r2SCAN meta-GGA gives KRbSe₂O₈F₂ (space group P1, no. 1) a maximum distance from Rb to its first-shell neighbors of 3.093 Å.